DFT results

HSE run on YAlO3 (Pnma) finished: HSE06 differential Raman cross section per unit volume of the most intense peak above 50 cm⁻¹ = 17.9 10⁻⁹ per cm and steradian, total Raman dS/dΩ (HSE06, non-LO modes with ω > 50 cm⁻¹) = 98.5 10⁻⁹ per cm and steradian, integrated intensity of the strongest Raman mode normalized to the total spectral area, calculated with HSE06 = 18 %, HSE06 maximum zone-center phonon frequency without the non-analytical term correction = 739 cm-1
HSE run on InGa₃N₄ (Pmc2₁) finished: HSE06 differential Raman cross section per unit volume of the most intense peak above 50 cm⁻¹ = 33.5 10⁻⁹ per cm and steradian, total Raman dS/dΩ (HSE06, non-LO modes with ω > 50 cm⁻¹) = 287.7 10⁻⁹ per cm and steradian, integrated intensity of the strongest Raman mode normalized to the total spectral area, calculated with HSE06 = 12 %, HSE06 maximum zone-center phonon frequency without the non-analytical term correction = 707 cm-1